Calculated properties

crystal  symmetry  method  result
monoclinic Ca(BF4)F  C2/c  r²SCAN  quadrupole coupling size (B) 0.111 MHz; highest NQR line (B) 0.060 MHz
trigonal K3Li2RuF9  P-3m1  r²SCAN  quadrupole coupling size (Ru) 281 MHz; highest NQR line (Ru) 84.4 MHz
orthorhombic LaMgH5  Cmcm  r²SCAN  quadrupole coupling size (Mg) 4.20 MHz; highest NQR line (Mg) 1.12 MHz
tetragonal Ba2Pd4Ge3Bi  P-4m2  r²SCAN  quadrupole coupling size (Bi) 535 MHz; highest NQR line (Bi) 89.2 MHz
trigonal CaTaSbO6  P-31c  r²SCAN  quadrupole coupling size (Ta) 1169 MHz; highest NQR line (Ta) 251 MHz; field gradient Vzz (Sb) 2.20 ×10²¹ V/m²; field gradient's asymmetry (Sb) 0.00; quadrupole coupling size (Sb) 28.9 MHz; highest NQR line (Sb) 8.66 MHz
orthorhombic Y2PdGa  Amm2  r²SCAN  quadrupole coupling size (Ga) 26.9 MHz; highest NQR line (Ga) 13.5 MHz
Ti2Fe2Rh2InGa  P-4m2  r²SCAN  quadrupole coupling size (In) 20.1 MHz; highest NQR line (In) 3.36 MHz; field gradient Vzz (Ga) 0.14 ×10²¹ V/m²; field gradient's asymmetry (Ga) 0.00; quadrupole coupling size (Ga) 0.581 MHz; highest NQR line (Ga) 0.290 MHz
orthorhombic CsPrMo2O8  Pccm  r²SCAN  quadrupole coupling size (Mo) 3.80 MHz; highest NQR line (Mo) 1.12 MHz
rhombohedral ordered Sc2Mg0.5Zn0.5Pd  R-3m  r²SCAN  quadrupole coupling size (Pd) 9.33 MHz; highest NQR line (Pd) 2.80 MHz; field gradient Vzz (Zn) 1.80 ×10²¹ V/m²; field gradient's asymmetry (Zn) 0.00; quadrupole coupling size (Zn) 5.31 MHz; highest NQR line (Zn) 1.59 MHz
trigonal CaBiTeO6  P-31c  r²SCAN  quadrupole coupling size (Bi) 201 MHz; highest NQR line (Bi) 33.5 MHz; field gradient Vzz (Te) 3.31 ×10²¹ V/m²; field gradient's asymmetry (Te) 0.00; field gradient Vzz (O) 10.2 ×10²¹ V/m²; field gradient's asymmetry (O) 0.96
beta-gallium oxide hydroxide  Pmn2_1  r²SCAN  quadrupole coupling size (H) 0.154 MHz; highest NQR line (H) 0.119 MHz
orthorhombic AlReCl8  Cmcm  r²SCAN+rVV10  quadrupole coupling size (Re) 1131 MHz; highest NQR line (Re) 339 MHz
monoclinic Cu2SbF8  C2/m  r²SCAN+U  quadrupole coupling size (Sb) 116 MHz; highest NQR line (Sb) 34.2 MHz
monoclinic Mn(NH2SO3)2·4H2O  P2_1/c  r²SCAN+U+rVV10  quadrupole coupling size (Mn) 19.1 MHz; highest NQR line (Mn) 5.06 MHz; field gradient Vzz (S) 2.40 ×10²¹ V/m²; field gradient's asymmetry (S) 0.73; quadrupole coupling size (S) 4.03 MHz; highest NQR line (S) 2.18 MHz
orthorhombic RbCuMgS2  Cmme  r²SCAN+rVV10  quadrupole coupling size (Cu) 60.0 MHz; highest NQR line (Cu) 30.6 MHz; field gradient Vzz (Mg) 0.82 ×10²¹ V/m²; field gradient's asymmetry (Mg) 0.36; quadrupole coupling size (Mg) 3.96 MHz; highest NQR line (Mg) 1.16 MHz
monoclinic KGaI2  Cm  r²SCAN+rVV10  quadrupole coupling size (Ga) 6.75 MHz; highest NQR line (Ga) 3.71 MHz
monoclinic CsHgN  C2/m  r²SCAN+rVV10  quadrupole coupling size (N) 3.31 MHz; highest NQR line (N) 3.31 MHz
monoclinic MoNi4Ru  C2/m  r²SCAN  quadrupole coupling size (Ru) 22.2 MHz; highest NQR line (Ru) 6.19 MHz
rhombohedral CsIn(CO3)2  R-3  r²SCAN  quadrupole coupling size (In) 34.7 MHz; highest NQR line (In) 5.78 MHz; field gradient Vzz (C) 3.00 ×10²¹ V/m²; field gradient's asymmetry (C) 0.00; field gradient Vzz (O) 12.8 ×10²¹ V/m²; field gradient's asymmetry (O) 0.98
orthorhombic BaMg4Ga2  Cmmm  r²SCAN  quadrupole coupling size (Ga) 15.7 MHz; highest NQR line (Ga) 7.85 MHz
monoclinic La8Zn2In  C2/m  r²SCAN  quadrupole coupling size (In) 113 MHz; highest NQR line (In) 18.8 MHz
ZrTaS4  P2/m  r²SCAN+rVV10  quadrupole coupling size (Ta) 982 MHz; highest NQR line (Ta) 205 MHz
tetragonal Cs2CuCl2F4  I4/mmm  r²SCAN  quadrupole coupling size (Cu) 1.84 MHz; highest NQR line (Cu) 0.922 MHz; field gradient Vzz (Cl) 53.4 ×10²¹ V/m²; field gradient's asymmetry (Cl) 0.00; quadrupole coupling size (Cl) 105 MHz; highest NQR line (Cl) 52.7 MHz
rhombohedral Cs3SbSeS3  R3c  r²SCAN+rVV10  quadrupole coupling size (Sb) 35.6 MHz; highest NQR line (Sb) 10.7 MHz; field gradient Vzz (Se) 48.3 ×10²¹ V/m²; field gradient's asymmetry (Se) 0.00; field gradient Vzz (S) 19.4 ×10²¹ V/m²; field gradient's asymmetry (S) 0.03